Simulation summary

[r2SCAN] Pb4SiGe5 (Imm2): cell volume = 591.4 Å³, number of formula units Z = 2, volume per atom = 29.57 Å³
[PET-OMAD-S (machine-learned potential)] InGa2P2As (I-4m2): volume of the unit cell = 272.1 Å³, number of atoms in the cell = 12
[PBE] Mg3Sb2 (P-3m1): volume of the conventional unit cell = 135.1 Å³, number of formula units Z = 1
[r2SCAN] InAl3N4 (Pm): unit cell volume (8 atoms) = 92.72 Å³
[LDA] gray tin (elemental tin): unit cell volume = 274.4 Å³, number of atoms in the cell = 8
[PBEsol] Sr5Ca (P-62m): unit cell volume = 301.4 Å³, number of formula units Z = 1, volume per atom = 50.23 Å³
[r2SCAN] Y2ReOs3 (P63/mmc): unit cell volume (12 atoms) = 216.4 Å³
[MEAM (force field)] MnFeCoNi (I-4m2): unit cell volume = 92.23 Å³, number of formula units Z = 2, volume per atom = 11.53 Å³